Simulation summary

compound & symmetry & theory & remark & result \\
\hline
tetragonal PbSr₄S₅ & I4/mmm & WC & - & unit cell volume 534.8 Å³; number of atoms in the cell 20 \\
orthorhombic KGeTaO₅ & Pna2₁ & r²SCAN & - & unit cell volume 990.7 Å³; number of formula units Z 8 \\
triclinic NiRuMoW & P1̄ & HSE & - & unit cell volume 54.50 Å³; number of atoms in the cell 4 \\
Ta3WSiTe4 & C2/m & r2SCAN+rVV10 & - & conventional cell volume (36 atoms) 931.0 Å³; volume per atom 25.86 Å³ \\
hexagonal VGaTe₄ & P6̄m2 & PBE+D3(BJ) & doubtful: the cell's symmetry or starting geometry may have kept it from a lower structure & volume of the unit cell 150.2 Å³; number of formula units Z 1 \\
orthorhombic ZnAg₁₄Ge & Amm2 & r²SCAN & - & volume of the unit cell (Z = 2) 548.2 Å³ \\
orthorhombic Ni₄Zr₃Ge₂Si₂ & Immm & GGA-PBEsol & - & unit cell volume 314.3 Å³; number of formula units Z 2; volume per atom 14.29 Å³ \\
rhombohedral ScNaS₂ & R3̄m & GGA-PBE & - & unit cell volume (hexagonal axes, 12 atoms) 244.9 Å³; volume per atom 20.41 Å³ \\
Fe7Pt9 & I4/mmm & SevenNet-0 (machine-learned potential) & not the ground state & unit-cell volume (Z = 2) 450.4 Å³; volume per atom 14.07 Å³ \\
monoclinic AgBa₂B₂O₆ & C2/m & r²SCAN & - & cell volume V (22 atoms) 314.6 Å³ \\
trigonal CaNa₂O₂ & P3̄m1 & GGA-PBEsol & - & conventional cell volume (5 atoms) 68.28 Å³ \\
VS2 & Cmcm & r2SCAN+D3(BJ) & - & volume of the conventional unit cell (12 atoms) 207.6 Å³ \\
Mn6NiBi2 & P-62m & GGA-PBEsol & - & unit cell volume 145.7 Å³; number of formula units Z 1 \\
Li2SeO3 & Cc & SevenNet-0 (machine-learned potential) & - & volume of the unit cell 294.1 Å³; number of formula units Z 4 \\
HfZr5N6 & C2/m & MACE-MPA-0 (machine-learned potential) & - & unit cell volume (24 atoms) 291.5 Å³ \\
orthorhombic Mn₂Sc₆Sb & Immm & r²SCAN & - & unit cell volume (36 atoms) 782.6 Å³ \\
rhombohedral Ga₂HgSe₂ & R3̄m & r²SCAN & - & volume of the conventional unit cell (hexagonal axes) 414.3 Å³; number of atoms in the cell 15 \\
orthorhombic Zn₄Cu₂Rh₂La₃ & Immm & r²SCAN & - & conventional cell volume (22 atoms) 427.5 Å³; volume per atom 19.43 Å³ \\
trigonal Ba₂PI & P3̄m1 & PET-OMat-S (machine-learned potential) & - & unit-cell volume 164.7 Å³; number of formula units Z 1; volume per atom 41.17 Å³ \\
tetragonal Mg₅Se₂Te₃ & I4̄m2 & PBEsol+D3(BJ) & - & volume of the unit cell 584.4 Å³; number of atoms in the cell 20 \\
orthorhombic MgNa₂Te₂ & Ibam & r2SCAN+rVV10 & - & volume of the unit cell (20 atoms) 611.2 Å³; volume per atom 30.56 Å³ \\
Hf3Zr3N4O6 & Cm & MACE-MPA-0 (machine-learned potential) & - & cell volume 461.6 Å³; number of formula units Z 2; volume per atom 14.42 Å³ \\
tetragonal In₃P₂As & I4/mmm & r²SCAN & - & unit cell volume (12 atoms) 258.3 Å³ \\
monoclinic MnLiBr₄ & P2/m & r2SCAN+U+rVV10 & - & volume of the unit cell 150.4 Å³; number of formula units Z 1; volume per atom 25.07 Å³ \\
Re2Se3Te & P-6m2 & rVV10 & - & unit-cell volume 273.9 Å³; number of formula units Z 2 \\
orthorhombic GaIn₂BP₄ & Pmm2 & HSE & - & volume of the unit cell 162.0 Å³; number of atoms in the cell 8 \\
γ-MoC & P-6m2 & HSE & - & unit cell volume 20.23 Å³; number of atoms in the cell 2 \\
monoclinic Si₃O₃N₂ & Cc & r²SCAN & - & cell volume V 774.4 Å³; number of formula units Z 8 \\
rhombohedral bismuth & R3̄m & LDA & - & cell volume V (hexagonal axes) 200.5 Å³; number of atoms in the cell 6; volume per atom 33.42 Å³ \\
monoclinic ErSmLi₂Se₄ & P2/m & r²SCAN & - & cell volume V (Z = 1) 187.5 Å³ \\
tetragonal Mo₂W₂Ta & I4/mmm & GGA-PBEsol & - & unit cell volume (Z = 2) 159.0 Å³ \\
orthorhombic CuPt₂Si & Pnma & r²SCAN & - & unit-cell volume 227.4 Å³; number of formula units Z 4; volume per atom 14.21 Å³ \\